Within MACE-MPA-0 (machine-learned potential), KAg₃CdC₆N₆ (space group P312, #149) (remark: doubtful: it relaxed to a cell whose proportions differ from the given one's by over 8%) is found to have a volume of the conventional unit cell (17 atoms) of 367.5 Å³.